With r²SCAN+rVV10, we obtain for Fm-3m BaSe(100) on P21/c HfO2(11-1) a work per unit area to separate the interface into two free surfaces of 0.639 J m-2, a shortest distance across the interface of 2.62 Å and an interface dipole Δ of -0.796 eV.

Calculations on P21/c Sr2B2O5(101) on Cmc21 Si2N2O(110) with r²SCAN+rVV10 yield a work per unit area to separate the interface into two free surfaces of 2.03 J m-2, a shortest distance across the interface of 1.68 Å and an interface dipole Δ of -4.34 eV.

Calculations on MgS(100) grown on BaO2(001) with r²SCAN+rVV10 yield a work per unit area to separate the interface into two free surfaces of 1.02 J m-2, a shortest distance across the interface of 2.19 Å and an interface dipole Δ of 1.58 eV.

Calculations on CdO(100) grown on monoclinic BiVO4(010) with r²SCAN+rVV10 yield a work per unit area to separate the interface into two free surfaces of 0.867 J m-2, a shortest distance across the interface of 2.11 Å and an interface dipole Δ of -1.26 eV.

With r²SCAN+rVV10, we obtain for NiMnSb(111) grown on β-W(111) a work per unit area to separate the interface into two free surfaces of 5.06 J m-2, a shortest distance across the interface of 2.53 Å and a Φ(NiMnSb) − Φ(W) of -0.37 eV.

With r²SCAN+rVV10, we obtain for MgAg(110) grown on tetragonal ZrO2(101), fit 3 (remark: this method failed a lab check: work of separation) a work per unit area to separate the interface into two free surfaces of 0.978 J m-2.

Calculations on F-43m InSb(111)A on Fddd RuAl2(001) with r²SCAN+rVV10 yield a work per unit area to separate the interface into two free surfaces of 1.91 J m-2 and a shortest distance across the interface of 2.62 Å.

With r²SCAN+rVV10, we obtain for YH2(111) grown on hexagonal C(0001) a work per unit area to separate the interface into two free surfaces of 0.437 J m-2, a shortest distance across the interface of 2.73 Å and a Φ(YH2) − Φ(C) of -1.40 eV.